Calculated properties

| compound | space group | method | result |
|---|---|---|---|
| InPbSi | #194 | GGA-PBE | volume of the unit cell 151.9 Å³; number of formula units Z 2 |
| GeSi3 | R3m | GFN1-xTB (tight binding) | conventional cell volume (hexagonal axes) 270.4 Å³; number of formula units Z 3 |
| TaMn4Pt | #216 | r²SCAN+rVV10 | volume of the unit cell 294.3 Å³; number of atoms in the cell 24; volume per atom 12.26 Å³ |
| NaMgBi | P4/nmm | r²SCAN | cell volume 173.4 Å³; number of atoms in the cell 6 |
| W2SiGe | #65 | GGA-PBEsol | unit cell volume (8 atoms) 118.5 Å³ |
| RbKC2 | #2 | GGA-PBEsol | volume of the unit cell 422.9 Å³; number of formula units Z 4 |
| BaZnNiGa | #160 | HSE06 | unit cell volume (hexagonal axes, Z = 3) 280.6 Å³; volume per atom 23.39 Å³ |
| SrSn2F6 | #63 | r²SCAN+rVV10 | volume of the unit cell 629.6 Å³; number of formula units Z 4 |